{"compound": "PdSbAs", "space_group": "Pmn2₁, No. 31", "method": "r²SCAN", "maximum first-shell bond length around palladium [Å]": 2.668}